First-principles data

tetragonal Zr2MgSc (P4/mmm, No. 123)
functional: r2SCAN
electron occupation of the 3d subshell per scandium atom: 1.8
normalized first moment of the occupied Sc 3d projected density of states about EF: -0.95 eV
electron occupation of the 4d subshell per zirconium atom: 3.3
normalized first moment of the occupied Zr 4d projected density of states about EF: -1.09 eV

orthorhombic Ag2Sr (Imma, No. 74)
functional: r2SCAN
electron occupation of the 4d subshell per silver atom: 9.9
normalized first moment of the occupied Ag 4d projected density of states about EF: -4.94 eV

CrTi3V2(PO4)6 (R3)
functional: r2SCAN+U
electron occupation of the 3d subshell per chromium atom: 4.0
band center ε_3d − E_VBM of occupied Cr states: -4.04 eV
electron occupation of the 3d subshell per titanium atom: 2.0
band center ε_3d − E_VBM of occupied Ti states: -5.62 eV
electron occupation of the 3d subshell per vanadium atom: 3.4
band center ε_3d − E_VBM of occupied V states: -1.08 eV

monoclinic PuLa2Sr3N6 (C2/m, No. 12)
functional: r2SCAN
electron occupation of the 5f subshell per plutonium atom: 4.9
band center ε_5f − E_VBM of occupied Pu states: -1.71 eV
electron occupation of the 2p subshell per nitrogen atom: 4.1
band center ε_2p − E_VBM of occupied N states: -2.00 eV

triclinic C26H36CoN2O14 (P-1, No. 2)
functional: r2SCAN+rVV10
electron occupation of the 2p subshell per nitrogen atom: 3.3
band center ε_2p − E_VBM of occupied N states: -4.62 eV
electron occupation of the 1s subshell per hydrogen atom: 0.5
band center ε_1s − E_VBM of occupied H states: -7.37 eV
electron occupation of the 3d subshell per cobalt atom: 7.2
band center ε_3d − E_VBM of occupied Co states: -1.70 eV

NdIr5 (P6/mmm)
functional: r2SCAN
electron occupation of the 5d subshell per neodymium atom: 2.2
normalized first moment of the occupied Nd 5d projected density of states about EF: -2.88 eV
electron occupation of the 5d subshell per iridium atom: 7.9
normalized first moment of the occupied Ir 5d projected density of states about EF: -3.06 eV

monoclinic RhLa4PS2 (P2/m, No. 10)
functional: r2SCAN+rVV10
electron occupation of the 5d subshell per lanthanum atom: 1.9
normalized first moment of the occupied La 5d projected density of states about EF: -2.90 eV
electron occupation of the 4f subshell per lanthanum atom: 0.2
normalized first moment of the occupied La 4f projected density of states about EF: -2.38 eV
electron occupation of the 4d subshell per rhodium atom: 8.4
normalized first moment of the occupied Rh 4d projected density of states about EF: -2.52 eV

Y7PS5 (C2/m)
functional: r2SCAN
electron occupation of the 4d subshell per yttrium atom: 2.2
electron occupation of the 3p subshell per phosphorus atom: 3.9
normalized first moment of the occupied P 3p projected density of states about EF: -3.41 eV
electron occupation of the 3p subshell per sulfur atom: 4.6
normalized first moment of the occupied S 3p projected density of states about EF: -5.45 eV

orthorhombic CaRb2CsF5 (Immm, No. 71)
functional: r2SCAN
electron occupation of the 5p subshell per cesium atom: 5.9
band center ε_5p − E_VBM of occupied Cs states: -5.06 eV
electron occupation of the 4p subshell per rubidium atom: 6.0
band center ε_4p − E_VBM of occupied Rb states: -7.25 eV
electron occupation of the 2p subshell per fluorine atom: 5.8
band center ε_2p − E_VBM of occupied F states: -0.58 eV

cubic PuPbBa2O6 (Fm-3m, No. 225)
functional: r2SCAN+U
electron occupation of the 5p subshell per barium atom: 5.9
band center ε_5p − E_VBM of occupied Ba states: -12.36 eV
electron occupation of the 6s subshell per lead atom: 0.9
band center ε_6s − E_VBM of occupied Pb states: -7.79 eV
electron occupation of the 6p subshell per lead atom: 0.9
band center ε_6p − E_VBM of occupied Pb states: -4.37 eV

YbUTe4 (Imm2)
functional: r2SCAN+rVV10
electron occupation of the 5s subshell per tellurium atom: 1.7
normalized first moment of the occupied Te 5s projected density of states about EF: -10.75 eV
electron occupation of the 5p subshell per tellurium atom: 4.2
normalized first moment of the occupied Te 5p projected density of states about EF: -2.38 eV

hexagonal Ga6YLa (P-6m2, No. 187)
functional: r2SCAN
electron occupation of the 4s subshell per gallium atom: 1.1
normalized first moment of the occupied Ga 4s projected density of states about EF: -5.99 eV
electron occupation of the 4p subshell per gallium atom: 2.0
normalized first moment of the occupied Ga 4p projected density of states about EF: -3.31 eV

monoclinic C11H15N3O3 (P2_1, No. 4)
functional: r2SCAN+rVV10
electron occupation of the 2p subshell per carbon atom: 2.8
band center ε_2p − E_VBM of occupied C states: -5.39 eV
electron occupation of the 1s subshell per hydrogen atom: 0.7
band center ε_1s − E_VBM of occupied H states: -5.54 eV
electron occupation of the 2p subshell per oxygen atom: 4.5
band center ε_2p − E_VBM of occupied O states: -3.52 eV

tetragonal SnCs4S4 (P4_2/nmc, No. 137)
functional: r2SCAN+rVV10
electron occupation of the 5p subshell per cesium atom: 6.0
band center ε_5p − E_VBM of occupied Cs states: -7.75 eV
electron occupation of the 5s subshell per tin atom: 1.1
band center ε_5s − E_VBM of occupied Sn states: -7.66 eV
electron occupation of the 5p subshell per tin atom: 2.1
electron occupation of the 3p subshell per sulfur atom: 5.1

Ba2Zn2O2TeSe (P3m1)
functional: r2SCAN
electron occupation of the 5s subshell per tellurium atom: 1.9
band center ε_5s − E_VBM of occupied Te states: -10.62 eV
electron occupation of the 5p subshell per tellurium atom: 5.2
band center ε_5p − E_VBM of occupied Te states: -1.98 eV
electron occupation of the 4p subshell per selenium atom: 5.2
band center ε_4p − E_VBM of occupied Se states: -2.48 eV

hexagonal In4Ir2Y3 (P-6, No. 174)
functional: r2SCAN
electron occupation of the 5p subshell per indium atom: 2.2
normalized first moment of the occupied In 5p projected density of states about EF: -2.61 eV

triclinic CrV5P6O24 (P1, No. 1)
functional: r2SCAN+U
electron occupation of the 3d subshell per chromium atom: 4.0
band center ε_3d − E_VBM of occupied Cr states: -3.29 eV
electron occupation of the 3d subshell per vanadium atom: 3.0
band center ε_3d − E_VBM of occupied V states: -2.79 eV
electron occupation of the 3p subshell per phosphorus atom: 1.0
band center ε_3p − E_VBM of occupied P states: -6.94 eV

triclinic Rb2Ni(H2P2O7)2·2H2O (P-1, No. 2)
functional: r2SCAN+U
electron occupation of the 3p subshell per phosphorus atom: 1.1
band center ε_3p − E_VBM of occupied P states: -5.48 eV
electron occupation of the 2p subshell per oxygen atom: 5.0
band center ε_2p − E_VBM of occupied O states: -3.16 eV

tetragonal PtIrTi2 (P4/mmm, No. 123)
functional: r2SCAN
electron occupation of the 3d subshell per titanium atom: 2.8
normalized first moment of the occupied Ti 3d projected density of states about EF: -2.35 eV
electron occupation of the 5d subshell per iridium atom: 7.9
normalized first moment of the occupied Ir 5d projected density of states about EF: -3.50 eV
electron occupation of the 5d subshell per platinum atom: 8.9
normalized first moment of the occupied Pt 5d projected density of states about EF: -4.08 eV

hexagonal Al3Au2La (P6/mmm, No. 191)
functional: r2SCAN
electron occupation of the 3p subshell per aluminum atom: 2.3
normalized first moment of the occupied Al 3p projected density of states about EF: -3.67 eV

monoclinic GaK2F5 (C2/m, No. 12)
functional: r2SCAN
electron occupation of the 2p subshell per fluorine atom: 5.7
band center ε_2p − E_VBM of occupied F states: -1.09 eV

triclinic C14H13BrO3 (P-1, No. 2)
functional: r2SCAN+rVV10
electron occupation of the 2p subshell per carbon atom: 2.7
band center ε_2p − E_VBM of occupied C states: -4.43 eV
electron occupation of the 1s subshell per hydrogen atom: 0.7
band center ε_1s − E_VBM of occupied H states: -4.93 eV
electron occupation of the 2p subshell per oxygen atom: 4.5
band center ε_2p − E_VBM of occupied O states: -3.56 eV

tetragonal Al2Y5As (I4/mcm, No. 140)
functional: r2SCAN
electron occupation of the 4d subshell per yttrium atom: 2.1
normalized first moment of the occupied Y 4d projected density of states about EF: -1.69 eV
electron occupation of the 3p subshell per aluminum atom: 2.4
normalized first moment of the occupied Al 3p projected density of states about EF: -1.73 eV
electron occupation of the 4s subshell per arsenic atom: 1.6
normalized first moment of the occupied As 4s projected density of states about EF: -11.18 eV

V4Ru5In (P4/mmm)
functional: r2SCAN
electron occupation of the 5p subshell per indium atom: 2.2
normalized first moment of the occupied In 5p projected density of states about EF: -4.14 eV

monoclinic Ga2Cu2Ni3 (C2/m, No. 12)
functional: r2SCAN
electron occupation of the 4p subshell per gallium atom: 2.6
normalized first moment of the occupied Ga 4p projected density of states about EF: -4.16 eV

Hf6ZnSn2 (P-62m)
functional: r2SCAN
electron occupation of the 5p subshell per tin atom: 3.1
normalized first moment of the occupied Sn 5p projected density of states about EF: -2.79 eV

TcHICl6 (P1)
functional: r2SCAN+rVV10
electron occupation of the 4d subshell per technetium atom: 5.2
band center ε_4d − E_VBM of occupied Tc states: -3.06 eV
electron occupation of the 1s subshell per hydrogen atom: 0.5
band center ε_1s − E_VBM of occupied H states: -6.65 eV
electron occupation of the 5p subshell per iodine atom: 4.7
band center ε_5p − E_VBM of occupied I states: -1.14 eV

orthorhombic Al6Cu6Ti (Immm, No. 71)
functional: r2SCAN
electron occupation of the 3d subshell per titanium atom: 3.0
normalized first moment of the occupied Ti 3d projected density of states about EF: -1.45 eV
electron occupation of the 3d subshell per copper atom: 9.7
normalized first moment of the occupied Cu 3d projected density of states about EF: -3.97 eV
electron occupation of the 3p subshell per aluminum atom: 2.5
normalized first moment of the occupied Al 3p projected density of states about EF: -4.00 eV

hexagonal BiNa2Rb4Sb (P-6m2, No. 187)
functional: r2SCAN+rVV10
electron occupation of the 5s subshell per antimony atom: 1.8
band center ε_5s − E_VBM of occupied Sb states: -7.45 eV
electron occupation of the 5p subshell per antimony atom: 4.7
band center ε_5p − E_VBM of occupied Sb states: -0.56 eV

Y2Pd3In5 (Cmc21)
functional: r2SCAN
electron occupation of the 5p subshell per indium atom: 2.1
normalized first moment of the occupied In 5p projected density of states about EF: -2.87 eV

hexagonal Mg15Sb (P-6m2, No. 187)
functional: r2SCAN
electron occupation of the 5s subshell per antimony atom: 1.9
normalized first moment of the occupied Sb 5s projected density of states about EF: -9.75 eV
electron occupation of the 5p subshell per antimony atom: 4.7
normalized first moment of the occupied Sb 5p projected density of states about EF: -3.42 eV

hexagonal AuSmGe (P6_3mc, No. 186)
functional: r2SCAN
electron occupation of the 5d subshell per samarium atom: 2.1
normalized first moment of the occupied Sm 5d projected density of states about EF: -3.28 eV
electron occupation of the 5d subshell per gold atom: 9.5
normalized first moment of the occupied Au 5d projected density of states about EF: -5.68 eV
electron occupation of the 4s subshell per germanium atom: 1.4
normalized first moment of the occupied Ge 4s projected density of states about EF: -9.28 eV